Calculated properties

r²SCAN+rVV10 gives Tb3AcS6 [P2_1/m] a conduction-band effective mass along b of 0.41 m0, a m_e* along [101] of 0.76 m0 and an electron m* at 3° relative to [10−1] of 1.1 m0. DFT-r2SCAN gives Sc2ZrPd3 [Cmmm] a heat of formation of -0.8 eV atom⁻¹. DFT-r2SCAN gives Yb2Tl [Pnma] (remark: metallic, and in good metals electrons carry most of the heat) a bulk-to-shear modulus ratio of 1.83, a longitudinal sound velocity of 2.46 km/s, a S-wave velocity V_S of 1.38 km/s, a Debye sound velocity v_D of 1.54 km/s, a T_Debye of 148 K and a theoretical minimum κ_L of 0.31 W/mK. DFT-PBEsol gives Mn2CoAl [F-43m] (uniaxial strain ε = +1% along [001]) (remark: doubtful) a softest optical mode frequency at q = 0 (negative if unstable) of 252.8 cm-1. DFT-r2SCAN predicts that Ti3Ga [I4/mmm] has an interband part of Im ε(ω) at a photon energy of 3 eV of 16 and an interband part of Im ε(ω) at a photon energy of 5 eV of 7.1. r²SCAN shifted to the HSE06 gap predicts that BeZnSi2P4 [I-4] has a computed absorption edge offset above E_g of 0.97 eV, a direct absorption onset at α = 10 μm⁻¹ of 3.59 eV, a direct contribution to the absorption coefficient at 589 nm of 0.069 per μm and an ideal solar cell efficiency for a 0.5 μm thick absorber with direct absorption only of 6.7 %. DFT-r2SCAN gives CsNaMg2Sb2 [P4mm] a m_h* (harmonic average over directions) of 0.510 m0. DFT-PBEsol gives a (11-20)-oriented surface of TiTaCN [R3m] (7.7 Å thick layer) (remark: doubtful) a density of states within about 0.2 eV of the Fermi energy of 0.426 states/eV per atom.